Computed values

Compound, Space group, Method, Result
Fr2TlRhF6, Fm-3m, r2SCAN shifted to the HSE06 gap, static index of refraction (electronic only) 1.72; high-frequency dielectric constant 2.97; RI at 589 nm 1.75; reciprocal dispersive power 38; lowest photon energy with direct absorption coefficient α_dir ≥ 1 μm⁻¹ 4.41 eV; calculated blueshift of the absorption onset from the bandgap 0.09 eV
Ba₆AsN₂Br₃, C2/m, r2SCAN+rVV10 shifted to the HSE06 gap, static index of refraction (electronic only) 2.28; high-frequency dielectric constant 5.21; RI at 589 nm 2.57; optical birefringence (λ → ∞) 0.052; 589 nm birefringence 0.116; lowest photon energy with direct absorption coefficient α_dir ≥ 1 μm⁻¹ 2.16 eV
Cs2Sm2ZrS6, C2/m, r2SCAN+rVV10 shifted to the HSE06 gap, static index of refraction (electronic only) 2.23; high-frequency dielectric constant 4.98; RI at 589 nm 2.37; optical birefringence (λ → ∞) 0.141; 589 nm birefringence 0.195; reciprocal dispersive power 10
LiMgScBr₆, P3̄1c, r2SCAN+rVV10 shifted to the HSE06 gap, static index of refraction (electronic only) 1.92; high-frequency dielectric constant 3.68; RI at 589 nm 1.97; optical birefringence (λ → ∞) 0.014; 589 nm birefringence 0.015; reciprocal dispersive power 24